DFT results

crystal & symmetry & system & method & remark & electron v$_{avg}$ from x = 0 to 50 nm under an applied field of 300 kV/cm [10⁷ cm/s] & Monte Carlo electron mobility along the field [cm² V⁻¹ s⁻¹] \\
\hline
BiO$_3$Y & P4/nmm & bands: hse06, direction: fastest, kelvin: 300, field: 300, length: 50 & ensemble Monte Carlo (on r2SCAN's valleys corrected by HSE06) & with imaginary phonons left out & 2.27 & 240 \\